At the r2SCAN+rVV10 level, NaAgTeSe3 (P21/m) shows a band center ε_4p − E_VBM of occupied Se states of -2.42 eV.
According to r²SCAN, Pd2US4 (I41/a) has a band center ε_3p − E_VBM of occupied S states of -3.36 eV.
At the r²SCAN level, Cu2ZnSiSe3S (Cm) shows a band center ε_4p − E_VBM of occupied Se states of -3.91 eV, an electron occupation of the 3p subshell per sulfur atom of 4.9 and a band center ε_3p − E_VBM of occupied S states of -4.60 eV.
At the r2SCAN+rVV10 level, KBeGaBr4 (P21/m) shows a band center ε_4p − E_VBM of occupied Br states of -1.67 eV.